With r2SCAN shifted to the HSE06 gap, we obtain for BaMgAsH in #156 an ordinary refractive index at 589 nm of 3.02 and an index of refraction for c-polarized light (589 nm) of 2.91. With hybrid DFT (HSE06), we obtain for CsSmS2 in #166 (remark: 4f levels left out) a theoretical direct band gap of 3.48 eV. Calculations on C12H19O4P in P21 with hybrid DFT (HSE06) yield a theoretical VBM–CBM gap of 5.52 eV. With r2SCAN+SOC, we obtain for OsSbSe in P21/c (remark: The undoped crystal's own electrons and holes change the coefficient by 10 μV/K or more up to 10¹⁸ per cm³ at 900 K, and the second set's often at heavier doping and lower temperature too. Those values hang on the gap, and on giving electrons and holes the same relaxation time. r2SCAN usually makes a gap too narrow. HSE06 gives these bands a gap of 1.63 eV) an intrinsic carrier concentration at 600 K of 7.8e+15 cm⁻³ and an intrinsic carrier concentration at 900 K of 6.8e+17 cm⁻³. Calculations on CaVSb2O8 in #65 with r2SCAN+U yield a net spin moment of 0.00 Bohr magnetons per atom. With DFT (PBEsol), we obtain for Sn4SO7 in #146 a median energy of optical transitions of 5.097 eV. With DFT (r2SCAN), we obtain for NaGaSiO4 in #173 a total (electronic + ionic) dielectric constant of 6.6. Calculations on SrSnS2F in P4/nmm with DFT (r2SCAN) yield an ε1 at 633 nm of 3.8 and an imaginary part of the relative permittivity at 633 nm of 4.9. Calculations on Ni8Pd6Cu in #2 with DFT (r2SCAN) yield a net spin moment of 0.54 Bohr magnetons per atom. With DFT (r2SCAN), we obtain for strontium metaniobate in #12 a heat of formation of -3.16 eV per atom. Calculations on p-type carriers in SnSiSe4 in #112 with r2SCAN+SOC (remark: The undoped crystal's own electrons and holes change the coefficient by 10 μV/K or more up to 10¹⁸ per cm³ at 600 K and up to 10¹⁹ at 900 K, and the second set's often at heavier doping and lower temperature too. Those values, of which some even have their sign reversed, hang on the gap, and on giving electrons and holes the same relaxation time. r2SCAN usually makes a gap too narrow. HSE06 gives these bands a gap of 1.22 eV) yield a largest ratio of power factor to scattering time at room temperature of 14 ×10¹⁰ W/(m K² s), a largest ratio of power factor to scattering time at 600 K of 21 ×10¹⁰ W/(m K² s) and a largest ratio of power factor to scattering time at 900 K of 24 ×10¹⁰ W/(m K² s). Calculations on PbBiAsO5 in #2 with AM05 yield a theoretical smallest valence-to-conduction band gap at the same k-point of 3.110 eV. With HISS, we obtain for the (100) surface of Zr2N2O in I4/mmm (6.0 Å film) a theoretical smallest valence-to-conduction band gap at the same k-point of 4.101 eV. With DFT (r2SCAN), we obtain for Hf2Cr3Ir in #194 an ε1 at 633 nm of 4.1 and an imaginary part of the relative permittivity at 633 nm of 27. Calculations on HfZrNi4B4 in #65 ([001]–[010] shear strain: +3.6%) with PET-MAD-S 1.6 (machine-learned potential) yield a softest optical mode frequency at q = 0 (negative if unstable) of 134.5 cm-1. Calculations on ZrMn5Al7 in Cm with DFT (r2SCAN) yield a N(EF) of 0.56 per eV per atom. With r2SCAN+U shifted to the HSE06 gap, we obtain for CaCmV2O6 in #7 a 589 nm index of refraction with vibration direction nearly normal to (001) of 2.71, a refractive index n along [010] at λ = 589 nm of 2.62 and a refractive index for 589 nm light polarised at an angle of 6° to the a-axis of 2.47. With r2SCAN+rVV10 shifted to the HSE06 gap, we obtain for CsLiZrCl6 in P-31c a static refractive index n(0) of 1.70, an ε∞ of 2.88, an optical constant n at 589 nm of 1.73, a Δn (long-wavelength limit) of 0.005, an optical birefringence at 589 nm of 0.004 and a constringence of 29. With DFT (r2SCAN), we obtain for Na2AgF4 in #14 an antiferromagnetic ordering temperature of 2.3 K, a mean-field critical temperature of 4.3 K and a ΘCW of -3.7 K. Calculations on Au3GaBi2 in #44 with DFT (r2SCAN) yield an intraband plasma frequency of 6.40 eV, a square root of the mean-square Fermi velocity of 9.64 ×10⁵ m/s, a ρ0 × λ of 12.1 ×10⁻¹⁶ Ω m², a lowest Drude plasma frequency of 5.82 eV, a largest principal value of ωp of 6.77 eV and a best-axis ρλ of 11.0 ×10⁻¹⁶ Ω m². Calculations on SnGeMoO6 in #102 with DFT (r2SCAN) yield an average on-site harmonic force constant for tin of 406 N/m, an average on-site harmonic force constant for germanium of 348 N/m, an average on-site harmonic force constant for molybdenum of 455 N/m and an average on-site harmonic force constant for oxygen of 238 N/m. With vdW-DF-cx, we obtain for RbK4AuBi2 in #166 a heat of formation of -0.48 eV per atom. With DFT (r2SCAN), we obtain for MnNi3 in #59 a Bader volume averaged over Mn sites of 10.2 Å3 and a Bader volume averaged over Ni sites of 11.6 Å3. With hybrid DFT (HSE06), we obtain for a (100) slab of CaNi4Sn6 in #121 (10.1 Å thick layer) (remark: doubtful: it includes the strain energy of another functional's geometry) a surface energy of 0.91 J m-2.